## Zn8SeTe7 (space group P3m1)
Stillinger-Weber (force field) results
conventional cell volume (16 atoms): 442.0 Å³